Task: estimate the TPSS result for Zr3VN2 [Amm2] (remark: doubtful: it includes the strain energy of another functional's geometry).
Answer: formation energy -1.16 eV/atom

Task: estimate the r2SCAN+rVV10 result for triclinic C22H30CdCl2N10O6S2 [P-1].
Answer: electron density of states mass 6.0 m_e, effective density of conduction states at 300 K 3.7e+20 per cm³, distance to the next conduction band 0.05 eV, hole mass 4.5 m_e, hole density of states mass 6.8 m_e and effective density of valence states at 300 K 4.5e+20 per cm³

Q: What does DFT-r2SCAN give for orthorhombic Cu2Pt2La3Si4 [Immm]?
A: The interband ε2 (0.5 eV) is 72, the interband ε2 (0.75 eV) is 36, the interband ε2 (1 eV) is 25, the interband ε2 (1.25 eV) is 21, the interband ε2 (1.5 eV) is 16 and the interband ε2 (2 eV) is 11.

Task: estimate the r2SCAN+U result for monoclinic NpPbK2Cl8 [P2/m].
Answer: sizes of spin moments (with spin-orbit coupling, Np) 2.73 μB and net spin moment (with spin-orbit coupling) 2.87 μB per formula unit

Task: estimate the RPBE result for the (011) surface plane of orthorhombic platinum monogermanide.
Answer: adsorption energy of C by RPBE 4.01 eV

Task: estimate the DFT-r2SCAN result for spinel lithium tetrachlorozincate.
Answer: formation energy -1.78 eV/atom

Q: What does DFT-r2SCAN give for orthorhombic Ni2GeP [Pbcm]?
A: The resistivity times mean free path along worst axis is 12.7 ×10⁻¹⁶ Ω m².

Q: What does DD-RSH-CAM give for N on Ge's site in GeSi3 [P-4m2]?
A: The zero phonon line (electron capture at charge +1) is 0.63 eV, the relaxation energy (electron capture at charge +1) is 0.42 eV, the mean phonon energy (electron capture at charge +1) is 13 meV, the lower bound on the Huang Rhys factor (electron capture at charge +1) is 33.1 and the classical barrier to nonradiative capture (electron capture at charge +1) is 0.03 eV.

Q: What does DFT-r2SCAN give for NiAl8Ge [P4/mmm]?
A: The formation energy is -0.06 eV/atom.

Q: What does r2SCAN+rVV10 give for the (110) surface of K4GeTe4 [P-43n]?
A: The surface energy is 0.39 J/m2.

Task: estimate the r2SCAN+rVV10 result for monoclinic LiXe3F12As [P21].
Answer: electron effective mass 3.30 m_e

Q: What does r2SCAN+rVV10 give for monoclinic C7H6BNO2 [P21/c]?
A: The nearest neighbours (H–O) is 0.98 Å, the nearest neighbours (C–H) is 1.08 Å, the nearest neighbours (C–N) is 1.16 Å, the nearest neighbours (B–O) is 1.35 Å and the nearest neighbours (C–C) is 1.39 Å.

Task: estimate the DFT-r2SCAN result for hexagonal Nb3MnS6 [P6322].
Answer: plasma frequency 2.11 eV, rms Fermi velocity 3.11 ×10⁵ m/s, resistivity times mean free path 35.6 ×10⁻¹⁶ Ω m², lowest plasma frequency 1.15 eV, highest plasma frequency 2.46 eV and resistivity times mean free path along best axis 26.1 ×10⁻¹⁶ Ω m²

Q: What does r2SCAN+SOC give for cubic IrRuMnTi [F-43m]?
A: The orbital moments (spins along [1 −1 1], Ti) is 0.001 μB and the orbital moments (spins along [1 −1 1], Ru) is 0.004 μB.

Task: estimate the HSE06+SOC result for holes in the valence band of tetragonal AlInP2 [P-4m2].
Answer: highest power factor over relaxation time (with a coefficient of at least 100 microvolt per K, 300 K) 9.0 ×10¹⁰ W/(m K² s) and highest power factor over relaxation time (with a coefficient of at least 100 microvolt per K, 600 K) 39 ×10¹⁰ W/(m K² s)

Task: estimate the MACE-MPA-0 (machine-learned potential) result for HfCuIr2Co2Al2 [P-4m2] (remark: without LO-TO splitting).
Answer: highest zone-center phonon 341 cm-1